Calculated properties

1. BaB3C2N (C2): the RPA on formation and cohesion (on r2SCAN's orbitals) cohesive energy E_coh from ACFDT-RPA 5.99 eV per atom, ACFDT-RPA formation energy -0.63 eV per atom
2. CoMoB (Pnma): the RPA on formation and cohesion (on r2SCAN's orbitals) cohesive energy E_coh from ACFDT-RPA 5.79 eV per atom
3. alpha-bismuth tantalate: the RPA on formation and cohesion (on r2SCAN's orbitals) cohesive energy E_coh from ACFDT-RPA 5.79 eV per atom, ACFDT-RPA formation energy -2.39 eV per atom
4. PdMg2Ca (Cmcm): the RPA on formation and cohesion (on r2SCAN's orbitals) cohesive energy E_coh from ACFDT-RPA 2.43 eV per atom, ACFDT-RPA formation energy -0.46 eV per atom
5. ZrAl6Sr7O18 (R-3): the RPA on formation and cohesion (on r2SCAN's orbitals) cohesive energy E_coh from ACFDT-RPA 5.84 eV per atom
6. Nb7S8 (P3m1): the RPA on formation and cohesion (on r2SCAN's orbitals) cohesive energy E_coh from ACFDT-RPA 5.86 eV per atom, ACFDT-RPA formation energy -1.15 eV per atom
7. magnesium silver antimonide (F-43m): the RPA on formation and cohesion (on r2SCAN's orbitals) cohesive energy E_coh from ACFDT-RPA 2.54 eV per atom, ACFDT-RPA formation energy -0.26 eV per atom